| Compound | Symmetry | Theory | Cell volume (hexagonal axes, Z = 6) [Å³] |
|---|---|---|---|
| Na<sub>3</sub>AuS<sub>2</sub> | R-3c | PBE | 865.1 |